DFT (r2SCAN) run on In2Ag2Se3Te (space group C2, No. 5) finished: unit cell volume = 472.0 Å³, number of atoms in the cell = 16, volume per atom = 29.50 Å³
DFT-PBEsol run on Al2B3N5 (space group I-4m2, No. 119) finished: unit cell volume = 151.0 Å³, number of formula units Z = 2, volume per atom = 7.551 Å³
rSCAN run on AlGaY2 (space group P4/mmm, No. 123) finished: unit cell volume = 91.89 Å³, number of formula units Z = 1, volume per atom = 22.97 Å³
DFT-PBEsol run on MgCdSi2SbAs3 (space group P1) finished: unit cell volume = 199.3 Å³, number of formula units Z = 1
DFT-PBEsol run on Ga2AgTi (space group P4/mmm, No. 123) finished: unit cell volume (4 atoms) = 62.29 Å³, volume per atom = 15.57 Å³
r2SCANh run on BeClF (space group Cc) finished: unit cell volume = 216.2 Å³, number of formula units Z = 4
optB88-vdW run on η-Sn4Au (space group Ccce, No. 68) finished: unit cell volume = 542.2 Å³, number of atoms in the cell = 20
DFT-PBEsol run on Pb2RbAsBr2 (space group P-6m2, No. 187) finished: unit cell volume (6 atoms) = 194.8 Å³
DFT-PBE run on BiAsTe (space group P2_1/m, No. 11) finished: unit cell volume = 189.8 Å³, number of atoms in the cell = 6
DFT (LDA) run on MnSb2F12 (space group P-1) finished: unit cell volume = 190.1 Å³, number of atoms in the cell = 15
r2SCAN+SOC run on Bi2Ag2LaSr (space group P-3m1, No. 164) finished: unit cell volume = 176.5 Å³, number of formula units Z = 1, volume per atom = 29.42 Å³
DFT-PBEsol run on BaAlBSnO6 (space group R3, No. 146) finished: unit cell volume (hexagonal axes) = 414.3 Å³, number of formula units Z = 3, volume per atom = 13.81 Å³
DFT-PBEsol run on Sr2FeO3H (space group Immm) (remark: doubtful) finished: unit cell volume (14 atoms) = 168.1 Å³
DFT-PBE run on TiSiTaC3 (space group C222, No. 21) finished: unit cell volume = 304.3 Å³, number of formula units Z = 4
DFT (LDA) run on GaIrHfMg (space group F-43m, No. 216) finished: unit cell volume (16 atoms) = 256.8 Å³, volume per atom = 16.05 Å³
SevenNet-l3i5 (machine-learned potential) run on corundum-type gallium oxide finished: unit cell volume (hexagonal axes, Z = 6) = 302.0 Å³
HSE06+D3 run on Ca2Mg5Si8O24H2 (space group C2/m, No. 12) finished: unit cell volume = 884.0 Å³, number of formula units Z = 2
DFT-PBEsol run on In3Sn (space group Cm) finished: unit cell volume (Z = 2) = 230.1 Å³, volume per atom = 28.77 Å³
PET-MAD-S 1.6 (machine-learned potential) run on NbTi4HfC6 (space group P3m1, No. 156) finished: unit cell volume (12 atoms) = 129.3 Å³
DFT-PBEsol run on Sn2PbBaO6 (space group P4/mmm, No. 123) finished: unit cell volume (Z = 1) = 137.3 Å³
r2SCAN+U run on NiGeO2 (space group P1) finished: unit cell volume = 100.5 Å³, number of atoms in the cell = 8
PET-OMAD-S (machine-learned potential) run on C2GeSi7 (space group Imm2, No. 44) finished: unit cell volume = 319.5 Å³, number of formula units Z = 2
DFT (LDA) run on AlAgSr2 (space group Fm-3m, No. 225) finished: unit cell volume = 444.7 Å³, number of atoms in the cell = 16
SevenNet-l3i5 (machine-learned potential) run on Ti8Co6PdPt (space group P2/m) finished: unit cell volume (16 atoms) = 223.0 Å³
optPBE-vdW run on SrMg2H6 (space group P-31m) finished: unit cell volume (Z = 1) = 118.5 Å³, volume per atom = 13.17 Å³
DFT (r2SCAN) run on TiGeO4 (space group I4_1/amd, No. 141) finished: unit cell volume (Z = 4) = 251.0 Å³, volume per atom = 10.46 Å³
DFT-PBE run on Pb2YInTe5 (space group P21) finished: unit cell volume = 651.2 Å³, number of formula units Z = 2
DFT-PBEsol run on GaLiCs2Br6 (space group P4/mmm, No. 123) finished: unit cell volume (10 atoms) = 306.6 Å³, volume per atom = 30.66 Å³
DFT (r2SCAN) run on Mo2Ti6Sc2NaN11 (space group R-3m, No. 166) finished: unit cell volume (hexagonal axes, 66 atoms) = 664.0 Å³
DFT (r2SCAN) run on InAgPdBa (space group R3m, No. 160) finished: unit cell volume (hexagonal axes) = 328.7 Å³, number of atoms in the cell = 12
r2SCAN+rVV10 run on ZrMgS3 (space group R-3, No. 148) finished: unit cell volume (hexagonal axes) = 627.9 Å³, number of atoms in the cell = 30, volume per atom = 20.93 Å³
PET-MAD-S 1.6 (machine-learned potential) run on CuRh3 (space group Pm-3m) finished: unit cell volume = 53.32 Å³, number of atoms in the cell = 4